| Crystal | Space group | System | Theory | Result |
|---|---|---|---|---|
| WMo2O6 | P42/mnm | at 300 K | r2SCAN+U | lattice thermal conductivity (a) 27 W/(m K); lattice thermal conductivity (b) 27 W/(m K); lattice thermal conductivity (c) 24 W/(m K) |
| Na4NiPoO6 | P-1 | - | r2SCAN+U | magnetisation 0.16 T |